First-principles data

crystal  symmetry  functional  remark  result
KTlAlF5  Amm2  r2SCAN  -  cell volume V (Z = 4) 545.0 Å³
tetragonal BiTeO  I4/mmm  SG4  -  volume of the unit cell 276.9 Å³; number of atoms in the cell 12; volume per atom 23.08 Å³
monoclinic InB₄P₃Sb₂  Cm  rev-vdW-DF2  -  unit cell volume (Z = 2) 336.9 Å³
hexagonal silver germanide (Ag₃Ge)  P-6m2  LDA  -  unit cell volume 65.28 Å³; number of formula units Z 1
monoclinic SbGaSe₂Te  Cm  optB88-vdW  -  unit cell volume (Z = 4) 554.1 Å³
tetragonal LaCo₂B₂N  I4/mmm  r2SCAN  -  unit cell volume 132.2 Å³; number of atoms in the cell 12
TiNb3Ru4  Cmmm  PBE  -  volume of the unit cell (16 atoms) 248.6 Å³
Cd3AsCl3  Pm  PBEsol  -  unit cell volume (Z = 1) 220.5 Å³
NaCl-type RbBr  -  PET-OMAD-S (machine-learned potential)  -  volume of the conventional unit cell 320.7 Å³; number of atoms in the cell 8; volume per atom 40.09 Å³
orthorhombic copper gold telluride (Cu₂AuTe₃)  Cmcm  r2SCAN+D4  -  unit cell volume 596.2 Å³; number of atoms in the cell 24; volume per atom 24.84 Å³
tetragonal KLi₂AsS₄  I-42m  HSE06  -  unit cell volume 361.5 Å³; number of formula units Z 2; volume per atom 22.59 Å³
trigonal TiPtS₂Se₂  P-3m1  rVV10  -  unit cell volume (Z = 1) 127.1 Å³
rhombohedral chromium oxide (Cr₂O₃)  R-3c  PBE0  -  unit cell volume (hexagonal axes, 30 atoms) 288.3 Å³; volume per atom 9.610 Å³
monoclinic copper indium aluminum oxide (Cu₅In₂Al₃O₁₀)  C2/m  HSE06  -  unit cell volume 455.2 Å³; number of formula units Z 2
monoclinic intermetallic Ba₃Pt₇Ga₂  C2/m  PBEsol  doubtful: it relaxed to a cell whose proportions differ from the given one's by over 8%  cell volume V 474.3 Å³; number of atoms in the cell 24
tetragonal strontium lithium germanide (SrLi₄Ge₃)  P4/mmm  MACE-MPA-0 (machine-learned potential)  -  unit cell volume (8 atoms) 170.8 Å³
PtSe2Br6  P-1  rev-vdW-DF2  -  volume of the unit cell (Z = 1) 276.8 Å³
monoclinic Li₃Hf₅Co₃Ni₂Ge₅  C2  r2SCAN+rVV10  -  volume of the conventional unit cell (Z = 2) 513.0 Å³
rhombohedral Sb₂Te₂S  R-3m  HSE06+D3  -  unit cell volume (hexagonal axes, 15 atoms) 413.4 Å³
hexagonal Hf₄GePN₂  P-6m2  r2SCAN  -  conventional cell volume (8 atoms) 119.2 Å³
monoclinic BAl₃P₃As  Pm  r2SCAN+SOC  -  unit cell volume 150.2 Å³; number of formula units Z 1; volume per atom 18.77 Å³
hexagonal lithium platinum boride (LiPt₃B)  P6/mmm  PW91  -  unit cell volume (10 atoms) 146.9 Å³
tetragonal intermetallic Co₅Pd  P4/nmm  r2SCAN  -  unit-cell volume 140.2 Å³; number of formula units Z 2
U3Si2C2  I4/mmm  MACE-MPA-0 (machine-learned potential)  -  unit cell volume (14 atoms) 223.8 Å³